When TaP4S4Cl5 [P-1] is calculated with r²SCAN+rVV10, the formation energy is -0.81 eV/atom.